Computed values

Calculations on Zr substituting for Sc in Sc4TiN4 [I4/m] (1 in 16) with HSE06 hybrid DFT yield an electronic density of states near the Fermi level (within about 0.4 eV) of 0.363 states/eV per atom.

Calculations on the lithium cobalt germanide LiCo6Ge6 [P6/mmm, #191] with DFT (PBEsol) yield an electronic density of states near the Fermi level (within about 0.4 eV) of 0.772 states/eV per atom.

Calculations on Co substituting for Ni (next to 3 Ge, 3 Ni, 1 Pt and 3 Si) in Pt3Ni5Ge3Si5 [Cm] (1 in 10) with DFT (PBEsol) yield an electronic density of states near the Fermi level (within about 0.4 eV) of 0.308 states/eV per atom.

Calculations on manganese replacing iridium in titanium iridium silicide Ti2IrSi2 [C2/m, #12] (on 1 of 6 sublattice sites) with vdW-DF3-opt1 yield an electronic density of states near the Fermi level (within about 0.4 eV) of 0.660 states/eV per atom.

Calculations on Pt3SeS3Te2 [P3m1, #156] with r2SCAN meta-GGA yield an electronic density of states near the Fermi level (within about 0.4 eV) of 0.299 states/eV per atom.

With r²SCAN+SOC, we obtain for the neutral lanthanum vacancy in intermetallic La2Pt3AgSn4 [P-4m2, #115] (supercell size: 30 atoms) an electronic density of states near the Fermi level (within about 0.4 eV) of 0.458 states/eV per atom.

Calculations on intermetallic CoPd2 [Cmcm, #63] (parallel spins) with DFT-LDA yield an electronic density of states near the Fermi level (within about 0.4 eV) of 1.208 states/eV per atom, an electron spin polarization in an energy window around EF of -55.74 % and a largest on-site spin moment of 1.907 μ_B.

With HSE06 hybrid DFT, we obtain for the hafnium tungsten selenide HfW4Se10 [P-3m1, #164] an electronic density of states near the Fermi level (within about 0.4 eV) of 0.309 states/eV per atom.

Calculations on the neutral tin vacancy in silver copper tin selenide AgCu2SnSe4 [I-42m, #121] (supercell size: 32 atoms) with DFT (PBEsol) yield an electronic density of states near the Fermi level (within about 0.4 eV) of 0.599 states/eV per atom.

Calculations on LaB2C [R-3m] with PBEsol+SOC yield an electronic density of states near the Fermi level (within about 0.4 eV) of 0.301 states/eV per atom.

With r2SCAN meta-GGA, we obtain for intermetallic TiMnPt2 [I4/mmm, #139] an electronic density of states near the Fermi level (within about 0.4 eV) of 0.658 states/eV per atom, an electron spin polarization in an energy window around EF of -41.88 %, a highest zone-center phonon frequency of the computed cell of 284.0 cm⁻¹ and a largest on-site spin moment of 3.979 μ_B.

Calculations on intermetallic TaRhAu [I4mm, #107] with mBEEF yield an electronic density of states near the Fermi level (within about 0.4 eV) of 0.507 states/eV per atom.

Calculations on CaLaTeSe [P4/mmm, #123] (superlattice period 3 + 3) with DFT (PBEsol) yield an electronic density of states near the Fermi level (within about 0.4 eV) of 0.400 states/eV per atom.

With r2SCAN meta-GGA, we obtain for chlorine replacing selenium (next to 1 In and 3 Sn) in indium tin selenide In3Sn3Se8 [R-3m, #166] (on 1 of 16 sublattice sites) an electronic density of states near the Fermi level (within about 0.4 eV) of 0.254 states/eV per atom.

With optB88-vdW, we obtain for Ta4Te7S [Pm, #6] (+1.5% biaxial strain parallel to (001)) an electronic density of states near the Fermi level (within about 0.4 eV) of 0.553 states/eV per atom.

With HISS, we obtain for Al3GaN2As2 [Cmm2, #35] an electronic density of states near the Fermi level (within about 0.4 eV) of 0.068 states/eV per atom.

With HSEsol, we obtain for gallium replacing germanium in barium nickel germanide BaNi3Ge2 [P63/mmc, #194] (on 1 of 12 sublattice sites) an electronic density of states near the Fermi level (within about 0.4 eV) of 0.451 states/eV per atom.

Calculations on phosphorus replacing nitrogen in titanium gallium nitride Ti3Ga2N [P4132, #213] (on 1 of 4 sublattice sites) with r2SCAN meta-GGA yield an electronic density of states near the Fermi level (within about 0.4 eV) of 0.639 states/eV per atom.

Calculations on the hafnium aluminum niobium nitride HfAlNbN3 [P-3m1, #164] (P-3m1 ordering, 33% unlike pairs) with HSE12s yield an electronic density of states near the Fermi level (within about 0.4 eV) of 0.217 states/eV per atom.

Calculations on SnGePb [P3m1, #156] with DFT-LDA yield an electronic density of states near the Fermi level (within about 0.4 eV) of 0.210 states/eV per atom.

Calculations on ZrMo3S5Te3 [P3m1, #156] with SCAN+rVV10 yield an electronic density of states near the Fermi level (within about 0.4 eV) of 0.205 states/eV per atom, an electron spin polarization in an energy window around EF of 23.86 % and a largest on-site spin moment of 0.410 μ_B.

With DFT (PBEsol), we obtain for bismuth replacing platinum in copper platinum fluoride CuPtF6 [R-3, #148] (on 1 of 4 sublattice sites) an electronic density of states near the Fermi level (within about 0.4 eV) of 0.376 states/eV per atom, an electron spin polarization in an energy window around EF of -49.83 %, a total spin magnetic moment of the cell of 4.996 μ_B and a largest on-site spin moment of 0.773 μ_B.

Calculations on hafnium replacing yttrium in yttrium cobalt silicide YCoSi [P4/nmm, #129] (on 1 of 8 sublattice sites) with SG4 yield an electronic density of states near the Fermi level (within about 0.4 eV) of 0.820 states/eV per atom.

Calculations on the neutral copper vacancy in intermetallic AuCuAl [Ama2, #40] (supercell size: 36 atoms) with DFT-LDA yield an electronic density of states near the Fermi level (within about 0.4 eV) of 0.266 states/eV per atom.